DFT results

formula; space group; theory; result; observed
ordered TlI0.25Cl0.75; Cmmm; r2SCAN+rVV10; "energy above hull 50 meV/atom; cohesive energy 2.89 eV/atom; density 6.30 g/cm³; formation energy with spin-orbit coupling -0.955 eV/atom"; -
YMnInSe3; Cmcm; r2SCAN+rVV10; "energy above hull 64 meV/atom; cohesive energy 4.36 eV/atom; density 5.18 g/cm³"; -
CaMg30CoO32; P4/mmm; r2SCAN+U; "energy above hull 17 meV/atom; density 3.67 g/cm³"; -
Ag2MoO2F4; C2/m; r2SCAN+rVV10; "energy above hull 109 meV/atom; cohesive energy 4.18 eV/atom; density 5.89 g/cm³"; -
CaZnGe2N4; I-4; r2SCAN; "energy above hull 83 meV/atom; cohesive energy 4.30 eV/atom; density 5.12 g/cm³"; -
La3Ga2CrO9; P-3m1; r2SCAN+U; "energy above hull 42 meV/atom; density 7.14 g/cm³"; -
Ta2RuPdSn2; I-42d; r2SCAN; "energy above hull 50 meV/atom; cohesive energy 5.77 eV/atom; density 11.31 g/cm³; formation energy with spin-orbit coupling -0.301 eV/atom"; -
cubic ZnTe; -; r2SCAN+rVV10; "energy above hull 0.0 meV/atom; cohesive energy 2.63 eV/atom; density 5.70 g/cm³; formation energy with spin-orbit coupling -0.525 eV/atom"; cohesive energy 2.28 eV per atom (heats of formation), density 5.51 g/cm³ (300 K), formation enthalpy -28.5 kcal/mol (298 K)